Simulation summary

Crystal, Space group, System, Method, Remark, Result
Pd2La2O5, P4_2/m, Hf substitutional on La (Hf_La), hybrid DFT (HSE06), further charges may be stable, (+/0) level relative to the valence band maximum 2.30 eV; (+/0) level's depth below the conduction band minimum 0.58 eV
Ag5LaBa2S6, C2/m, Mg substitutional on La (Mg_La), r2SCAN with HSE06 band edges, further charges may be stable, (+/-) level relative to the valence band maximum 0.13 eV; (+/-) level's depth below the conduction band minimum 2.12 eV
U3CdNa4N8, R-3m, "Mg substitutional on Na (Mg_Na), Wyckoff position 3a (0, 0, 0)", hybrid DFT (HSE06), further charges may be stable, (+/0) level relative to the valence band maximum 1.31 eV; (+/0) level's depth below the conduction band minimum 0.96 eV
diamond (C), -, pair made of a S substitutional and a native C interstitial (S_C–C_i), DFT (r2SCAN), the host may rearrange around S_C–C_i(0), (+/0) level relative to the valence band maximum 0.43 eV